Computed values

[r²SCAN] cubic Li₂O (Fm3̄m, No. 225): centre of the most intense infrared absorption band = 459 1/cm, integrated intensity of the strongest infrared absorption band = 1273 km/mol, total IR intensity = 1273 km/mol, highest polar LO phonon frequency = 734 1/cm
[r²SCAN] Ba3GaO4F (I4/mcm): centre of the most intense infrared absorption band = 568 1/cm, integrated intensity of the strongest infrared absorption band = 945 km/mol, total IR intensity = 5097 km/mol, highest polar LO phonon frequency = 645 1/cm
[r2SCAN+U and HSE06] trigonal Cs₂UCl₆ (P3̄m1, No. 164): centre of the most intense infrared absorption band = 255 1/cm, integrated intensity of the strongest infrared absorption band = 596 km/mol, total IR intensity = 1116 km/mol, highest polar LO phonon frequency = 294 1/cm
[r²SCAN] SrY4Si3O13 (P63): centre of the most intense infrared absorption band = 935 1/cm, integrated intensity of the strongest infrared absorption band = 4289 km/mol, total IR intensity = 15858 km/mol, highest polar LO phonon frequency = 1017 1/cm
[r2SCAN+U and HSE06] SrV(AsO4)2 (C2/m): centre of the most intense infrared absorption band = 752 1/cm, integrated intensity of the strongest infrared absorption band = 2384 km/mol, total IR intensity = 11537 km/mol, highest polar LO phonon frequency = 947 1/cm
[PBEsol+U] rhombohedral RbEuO₂ (R3̄m, No. 166): centre of the most intense infrared absorption band = 225 1/cm, integrated intensity of the strongest infrared absorption band = 2068 km/mol, total IR intensity = 2666 km/mol, highest polar LO phonon frequency = 481 1/cm
[r2SCAN+U and HSE06] BaMnO3 (P63cm): centre of the most intense infrared absorption band = 386 1/cm, integrated intensity of the strongest infrared absorption band = 1733 km/mol, total IR intensity = 3762 km/mol, highest polar LO phonon frequency = 689 1/cm
[r2SCAN+U and HSE06] monoclinic HfVSi₂O₇ (C2, No. 5): centre of the most intense infrared absorption band = 902 1/cm, integrated intensity of the strongest infrared absorption band = 2150 km/mol, total IR intensity = 9531 km/mol, highest polar LO phonon frequency = 1252 1/cm
[r²SCAN] tetragonal BeCdSi₂P₄ (I4̄, No. 82): centre of the most intense infrared absorption band = 500 1/cm, integrated intensity of the strongest infrared absorption band = 1949 km/mol, total IR intensity = 3297 km/mol, highest polar LO phonon frequency = 544 1/cm
[r²SCAN] ZnS (P3m1): centre of the most intense infrared absorption band = 274 1/cm, integrated intensity of the strongest infrared absorption band = 337 km/mol, total IR intensity = 535 km/mol, highest polar LO phonon frequency = 343 1/cm [observed: ZnS (β, F-43m): zone-centre LO phonon = 352 cm⁻¹]
[r²SCAN] HfZrRh2Sb2 (R3m): centre of the most intense infrared absorption band = 207 1/cm, integrated intensity of the strongest infrared absorption band = 762 km/mol, total IR intensity = 1864 km/mol, highest polar LO phonon frequency = 243 1/cm
[r²SCAN] trigonal Ag₃Mg₂SbO₆ (P3₁12, No. 151): centre of the most intense infrared absorption band = 600 1/cm, integrated intensity of the strongest infrared absorption band = 2183 km/mol, total IR intensity = 6381 km/mol, highest polar LO phonon frequency = 727 1/cm